With DFT-r2SCAN, we obtain for ScCrP (space group P-62m) a mean Bader basin volume (Sc) of 10.5 Å³, a mean Bader basin volume (Cr) of 13.3 Å³ and a mean Bader basin volume (P) of 21.4 Å³.
With r²SCAN+rVV10, we obtain for C5H5ClCuN2O3 (space group C2/c, no. 15) a mean Bader basin volume (Cu) of 11.2 Å³, a mean Bader basin volume (C) of 8.0 Å³, a mean Bader basin volume (O) of 16.7 Å³, a mean Bader basin volume (N) of 12.4 Å³, a mean Bader basin volume (H) of 4.0 Å³ and a mean Bader basin volume (Cl) of 30.8 Å³.
With r²SCAN+rVV10, we obtain for CrPSe2S2 (space group C2/m) a mean Bader basin volume (Cr) of 10.2 Å³, a mean Bader basin volume (P) of 12.7 Å³, a mean Bader basin volume (Se) of 30.0 Å³ and a mean Bader basin volume (S) of 24.2 Å³.
Calculations on Y3In3Al (space group C2/m, no. 12) with DFT-r2SCAN yield a mean Bader basin volume (Y) of 18.8 Å³, a mean Bader basin volume (In) of 35.0 Å³ and a mean Bader basin volume (Al) of 21.4 Å³.
Calculations on LaSn2Bi (space group P4/mmm, no. 123) with r²SCAN+rVV10 yield a mean Bader basin volume (La) of 23.2 Å³, a mean Bader basin volume (Sn) of 29.5 Å³ and a mean Bader basin volume (Bi) of 31.9 Å³.
Calculations on Ca4O(PO4)2 (space group P21, no. 4) with DFT-r2SCAN yield a mean Bader basin volume (Ca) of 12.1 Å³, a mean Bader basin volume (P) of 2.8 Å³ and a mean Bader basin volume (O) of 15.9 Å³.
Calculations on RbK2Mg2F7 (space group I4/mmm) with DFT-r2SCAN yield a mean Bader basin volume (Rb) of 20.6 Å³, a mean Bader basin volume (K) of 18.8 Å³, a mean Bader basin volume (Mg) of 4.5 Å³ and a mean Bader basin volume (F) of 14.7 Å³.
With DFT-r2SCAN, we obtain for Ba9Ge4O (space group I4/m) a mean Bader basin volume (Ba) of 32.0 Å³, a mean Bader basin volume (Ge) of 51.0 Å³ and a mean Bader basin volume (O) of 16.6 Å³.
Calculations on CaNi2Cu10 (space group Fmmm, no. 69) with DFT-r2SCAN yield a mean Bader basin volume (Ca) of 12.4 Å³, a mean Bader basin volume (Ni) of 12.3 Å³ and a mean Bader basin volume (Cu) of 12.8 Å³.
Calculations on Ti2Ta4C3P3 (space group C2/c, no. 15) with DFT-r2SCAN yield a mean Bader basin volume (Ti) of 8.7 Å³, a mean Bader basin volume (Ta) of 12.0 Å³, a mean Bader basin volume (C) of 12.2 Å³ and a mean Bader basin volume (P) of 18.6 Å³.
Calculations on RbK2MgBr5 (space group Immm) with r²SCAN+rVV10 yield a mean Bader basin volume (Rb) of 30.9 Å³, a mean Bader basin volume (K) of 21.9 Å³, a mean Bader basin volume (Mg) of 5.8 Å³ and a mean Bader basin volume (Br) of 41.6 Å³.
Calculations on C10H15N3O8 (space group P1) with r²SCAN+rVV10 yield a mean Bader basin volume (C) of 6.7 Å³, a mean Bader basin volume (H) of 3.9 Å³, a mean Bader basin volume (O) of 16.2 Å³ and a mean Bader basin volume (N) of 13.2 Å³.
With DFT-r2SCAN, we obtain for Sr3Pt4In7 (space group C2/m, no. 12) a mean Bader basin volume (Sr) of 18.7 Å³, a mean Bader basin volume (Pt) of 28.9 Å³ and a mean Bader basin volume (In) of 22.6 Å³.
Calculations on RbPb2PuBr8 (space group P2/m, no. 10) with r²SCAN+U yield a mean Bader basin volume (Rb) of 28.5 Å³, a mean Bader basin volume (Pb) of 26.7 Å³, a mean Bader basin volume (Pu) of 21.8 Å³ and a mean Bader basin volume (Br) of 42.9 Å³.
With DFT-r2SCAN, we obtain for Na2ZrSe3 (space group C2/m) a mean Bader basin volume (Na) of 9.4 Å³, a mean Bader basin volume (Zr) of 13.6 Å³ and a mean Bader basin volume (Se) of 37.1 Å³.
Calculations on SrGa2SiO6 (space group C2/c) with DFT-r2SCAN yield a mean Bader basin volume (Sr) of 16.6 Å³, a mean Bader basin volume (Ga) of 9.5 Å³, a mean Bader basin volume (Si) of 2.7 Å³ and a mean Bader basin volume (O) of 16.2 Å³.